Computed values

| compound | symmetry | case | theory | result |
|---|---|---|---|---|
| Na₂Nb₃Tc₃Te₆ (sodium niobium technetium telluride) | P-6 | element: Na | a learned potential, harmonic, on a structure that the potential relaxed and DFT didn't | upper-to-lower edge frequency ratio of the lowest phonon band gap (machine-learning potential, 1 if no gap) 1.05; vibrational zero-point energy calculated with a machine learning force field 27.8 meV atom⁻¹; vibrational entropy at 298 K from a machine-learning potential 517 J/(mol K); Na phonon band center (MLIP) 104 cm⁻¹; one-dimensional root-mean-square displacement of sodium at 298 K (MLIP) 0.186 angstrom |
| LaBC₅ | I4₁md | - | PET-MAD, harmonic (on a structure that the potential relaxed and DFT didn't) | upper-to-lower edge frequency ratio of the lowest phonon band gap (machine-learning potential, 1 if no gap) 1.21; vibrational zero-point energy calculated with a machine learning force field 116.6 meV atom⁻¹; vibrational entropy at 298 K from a machine-learning potential 81.9 J/(mol K); harmonic heat capacity at 298 K by a learned potential 92.4 J/(mol K) |
| SnIr₂Se₂S | Pm | element: Sn | a learned potential, harmonic, on a structure that the potential relaxed and DFT didn't | upper-to-lower edge frequency ratio of the lowest phonon band gap (machine-learning potential, 1 if no gap) 1.11; vibrational zero-point energy calculated with a machine learning force field 35.2 meV atom⁻¹; vibrational entropy at 298 K from a machine-learning potential 188.4 J/(mol K); Sn phonon band center (MLIP) 154 cm⁻¹; one-dimensional root-mean-square displacement of tin at 298 K (MLIP) 0.076 angstrom |
| La₂CF | P-3m1 | at: A | a learned potential, harmonic, on a structure that the potential relaxed and DFT didn't | upper-to-lower edge frequency ratio of the lowest phonon band gap (machine-learning potential, 1 if no gap) 1.05; vibrational zero-point energy calculated with a machine learning force field 37.6 meV atom⁻¹; vibrational entropy at 298 K from a machine-learning potential 123.2 J/(mol K); lowest-lying MLIP phonon frequency at q = A (negative for an unstable mode) 4 cm⁻¹ |
| LiAlSi₃O₈ | C2 | element: Li | a learned potential, harmonic, on a structure that the potential relaxed and DFT didn't | upper-to-lower edge frequency ratio of the lowest phonon band gap (machine-learning potential, 1 if no gap) 1.1; vibrational zero-point energy calculated with a machine learning force field 98.5 meV atom⁻¹; vibrational entropy at 298 K from a machine-learning potential 188 J/(mol K); Li phonon band center (MLIP) 211 cm⁻¹; one-dimensional root-mean-square displacement of lithium at 298 K (MLIP) 0.182 angstrom |
| Ca2AuAs | Fm-3m | - | PET-OMAD, harmonic (on a structure that the potential relaxed and DFT didn't) | upper-to-lower edge frequency ratio of the lowest phonon band gap (machine-learning potential, 1 if no gap) 1.37; vibrational zero-point energy calculated with a machine learning force field 22.3 meV atom⁻¹; vibrational entropy at 298 K from a machine-learning potential 171.6 J/(mol K); harmonic heat capacity at 298 K by a learned potential 96.4 J/(mol K) |
| SrCa₂Br₆ (strontium calcium bromide) | Pbcn | - | a learned potential, harmonic, on a structure that the potential relaxed and DFT didn't | upper-to-lower edge frequency ratio of the lowest phonon band gap (machine-learning potential, 1 if no gap) 1.04; vibrational zero-point energy calculated with a machine learning force field 20.9 meV atom⁻¹; vibrational entropy at 298 K from a machine-learning potential 407.7 J/(mol K) |
| yttrium chromite (YCrO3) | Pnma | element: Cr | PET-OMat, harmonic (on a structure that the potential relaxed and DFT didn't) | upper-to-lower edge frequency ratio of the lowest phonon band gap (machine-learning potential, 1 if no gap) 1; vibrational zero-point energy calculated with a machine learning force field 65.6 meV atom⁻¹; vibrational entropy at 298 K from a machine-learning potential 90.0 J/(mol K); harmonic heat capacity at 298 K by a learned potential 96.5 J/(mol K); Cr phonon band center (MLIP) 316 cm⁻¹; one-dimensional root-mean-square displacement of chromium at 298 K (MLIP) 0.054 angstrom |